DFT results

crystal, symmetry, case, functional, remark, result
In4AlN5, R3m, "-4.5% uniaxial strain along [1-100], other dimensions held", HISS, -, computed band gap Eg 1.77 eV
alpha-CsHF2(101) surface, I4/mcm, "terminated by a half-occupied layer of Cs, with F beneath, from the bulk band edges", DFT-HSE06, -, E_vac − E_VBM 8.21 eV
Ga3AsSb2, Pmm2, -, AM05, doubtful: it includes the strain energy of another functional's geometry, formation enthalpy -0.18 eV atom⁻¹
Mg4HgS5, R3m, at 300 K, DFT-r2SCAN, -, κL 6.4 W/(m·K); isotope-pure lattice thermal conductivity (LTC) 6.6 W/(m·K); lattice thermal conductivity at a grain size of 100 nm 5.2 W/(m·K); thermal diffusivity α (lattice only) 4.0 mm²/s; heat capacity at constant volume (Cv) 1.58 MJ/(m³ K); heat-capacity-weighted anharmonic linewidth-to-frequency ratio in percent 2.4
Ca5Sb2Te2, Cmce, -, r2SCAN+rVV10, -, C44 29.0 GPa; C55 23.7 GPa; C66 15.2 GPa
C10H6N2O4Se2, P21/c, -, DFT-HSE06, -, computed band gap Eg 1.88 eV
CuInTeS, I212121, -, r2SCAN+SOC, "The undoped crystal's own electrons and holes change the coefficient by 10 μV/K or more up to 10¹⁸ per cm³ at 300 K, up to 10¹⁹ at 600 K and up to 10²⁰ at 900 K, and the second set's often at heavier doping and lower temperature too. Those values, of which some even have their sign reversed, hang on the gap, and on giving electrons and holes the same relaxation time. r2SCAN usually makes a gap too narrow. HSE06 gives these bands a gap of 0.71 eV", Seebeck coefficient at zero doping and T = 300 K -218 μV/K; Seebeck coefficient at zero doping and T = 600 K -123 μV/K; Seebeck coefficient at zero doping and T = 900 K -93 μV/K
Ti2Sn, P63/mmc, "Ti 2p XPS peak, reference: titanium, in space group 194", DFT-r2SCAN, -, Fermi-level-referenced binding energy (BE) 453.85 eV; core-level shift (CLS) 0.05 eV; ΔBE (initial-state contribution) 0.07 eV; final-state contribution to the core-level shift -0.01 eV
Y4O(NO3)(OH)9, P21, -, r2SCAN shifted to the HSE06 gap, -, refractive index extrapolated to infinite wavelength 1.69; high-frequency relative permittivity 2.85; index of refraction at 589 nm 1.71; Δn (long-wavelength limit) 0.071; birefringence at 589 nm 0.076; V-number 56
(C6H12N10)Cl2, P-1, -, DFT-HSE06, -, computed band gap Eg 3.01 eV
V8Rh, I4/mmm, "+2.4% uniaxial strain along [001], other dimensions held", PET-OMat-S (machine-learned potential), without LO-TO splitting, top zone-centre optical mode 303 cm-1
Ag2O3, Fdd2, -, DFT-r2SCAN, -, C11 197 GPa; C12 73.3 GPa; C13 73.4 GPa; C22 202 GPa; C23 85.3 GPa; C33 85.1 GPa